We ran HSE06 with spin-orbit coupling on Sn9W4S23 [P3] and found that its Rashba contribution to the spin texture at the conduction band edge (HSE06) is 0.00 %, its valence-band-edge valley splitting calculated with HSE06 is 0.000 meV and its HSE06 lowest direct band gap minus fundamental band gap, both including spin–orbit coupling is 0.39 eV.